Computed values

Crystal  Space group  Functional  Remark  Conduction-band effective mass [mₑ]  experiment
PaOBr  C2/m  r2SCAN+rVV10  -  3.60  -
La2CuInS5  Pnma  r²SCAN  -  0.71  -
ordered Cs0.25K0.75HO  P1  TASK  -  0.51  -
Ba3Fe2TiO8  Ama2  r2SCAN+U  -  1.70  -
ordered GaTe0.5Se0.5  P-3m1  r²SCAN  doubtful  0.14  -
AlB3SbAs3  Pm  r²SCAN  doubtful  0.28  -
Ba2LaFeO5  P21/c  r2SCAN+U  -  12.00  -
bromoform (CHBr3)  P6_3  GLLB-SC  doubtful: the result may have an error that comes from the set-up or the analysis  3.49  -
CdB3O3(OH)5·H2O  P-1  r2SCAN+rVV10  -  0.57  -
NaFe2Mo2O8(OH)·H2O  Cm  r2SCAN+U  -  5.40  -
Cs3BaSr2Br9  P-3m1  r2SCAN+rVV10  -  0.41  -
K2SnSi6O15  P-1  r²SCAN  -  0.55  -
perovskite KZnF3  Pm-3m  PBEsol  -  0.44  -
anatase (TiO2)  -  r2SCAN+D3(BJ)  -  0.62  electron mass 1 m_e (anatase, smallest effective mass, slightly oxygen-deficient)
ScIn3O6  R3  r2SCAN+rVV10  -  0.29  -
VSb2Se4  C2/m  r2SCAN+rVV10  -  0.43  -
K2AgF4  P21/c  r²SCAN  -  16.00  -
CaMn2HfO6  R3  r2SCAN+U  -  2.10  -
Rb2NaRhI4Br2  C2/m  PBEsol  doubtful  0.84  -
thortveitite-type In2Si2O7  -  HSE06 with spin-orbit coupling where it matters, over all directions  -  0.39  -
C8H24N2O4S  P42/nmc  r2SCAN+rVV10  -  0.99  -
CsGaSnS4  P2_1/m  r2SCAN+rVV10  -  1.30  -
C4H12Br4FeN  F-43m  rVV10  doubtful  8.36  -
Ca2AuP  R3m  r²SCAN  -  0.48  -